Calculated properties

crystal & symmetry & system & functional & remark & result \\
\hline
SrAu2S2 & I41/amd & P on S's site & r²SCAN+rVV10 with HSE06 band edges & - & PL band width W(300 K) for electron capture by the 0 state 0.30 eV \\
Ca3Al2P4 & C2/c & Al on Ca's site, site 4e at 0 0.1 0.25 & r²SCAN with HSE06 band edges & - & FWHM at 300 K of the luminescence from hole capture by a centre of charge 0 0.33 eV \\
NaErO2 & C2/c & Cr on Er's site, site 4e at 0 0.31 0.25 & r²SCAN with HSE06 band edges & - & PL band width W(300 K) for electron capture by the +1 state 0.72 eV \\
K$_2$Cd(SeO$_3$)$_2$ & R$\bar{3}$m & interstitial cadmium & r²SCAN with HSE06 band edges & further charges may be stable & FWHM at 300 K of the luminescence from hole capture by a centre of charge 0 0.65 eV \\
4H-silicon carbide & P6$_3$mc & beryllium dopant on a silicon site, site 2b at 1/3 2/3 0.25 & HSE06 & - & PL band width W(300 K) for electron capture by the -1 state 0.56 eV \\
Pb3ZrTi2O9 & Cm & Al on Ti's site, site 2a at 0.31 0 0.82 & r²SCAN with HSE06 band edges & - & PL band width W(300 K) for electron capture by the 0 state 0.55 eV \\
rutile TiO2 & P42/mnm & O vacancy & DD-RSH-CAM & further charges may be stable & FWHM at 300 K of the luminescence from hole capture by a centre of charge +1 0.72 eV \\
2H-molybdenum disulphide & - & bromine dopant on a sulfur site & DD-RSH-CAM & - & FWHM at 300 K of the luminescence from hole capture by a centre of charge 0 0.25 eV \\